Calculated properties

monoclinic SrSc2Po4 (P2/c) / r2SCAN+rVV10 / average electron effective mass: 0.58 m0
cubic SrS (Fm-3m), lattice parameters set to CaS values / LAK / average electron effective mass: 0.38 m0
tetragonal Li2CAs2 (I4/mmm) / DFT (r2SCAN) (remark: doubtful) / average electron effective mass: 0.30 m0
CdTe, (001)-plane biaxial strain: +1.5% / DFT (LDA) / average electron effective mass: 0.05 m0 [observed: unstrained CdTe (zincblende, F-43m): electron mass = 0.11 m_e (300 K)]
trigonal Ga2AlP2As (P3m1) / r2SCAN+rVV10 / average electron effective mass: 0.37 m0
low quartz (SiO2) / SCAN / average electron effective mass: 0.49 m0 [observed: SiO2 (amorphous): electron mass = 0.5 m_e (film, tunnelling effective mass, thermally grown thin oxide, Fowler-Nordheim tunnelling)]
cubic Li4ClF3 (Pm-3m) / DFT (LDA) (remark: doubtful) / average electron effective mass: 0.59 m0
tetragonal AlB2N3 (I-4m2), (001)-plane biaxial strain: +1.6% / PBE+D3(BJ) / average electron effective mass: 0.39 m0
cubic ordered NaI0.25Br0.75 (Pm-3m) / TPSS / average electron effective mass: 0.32 m0
cubic SrF2, P = 20 GPa / DFT-PBE / average electron effective mass: 0.51 m0
YPS4 (I-4), on the lattice of InPS4 / DFT (r2SCAN) / average electron effective mass: 4.09 m0
YGaN2 (P-4m2) / DFT (r2SCAN) / average electron effective mass: 0.23 m0
rhombohedral AgNCO (R3m), lattice parameters set to NaNCO values / DFT-PBEsol / average electron effective mass: 0.69 m0
SnO (Iba2) / DFT (r2SCAN) / average electron effective mass: 0.51 m0
tetragonal ordered Mg0.5Zn0.5O (P4/mmm), ε_biax = +2.4% in the (001) plane, all other strains zero / DFT-PBEsol / average electron effective mass: 0.22 m0
MgGeN2 (R-3m) / DFT-PBE / average electron effective mass: 0.40 m0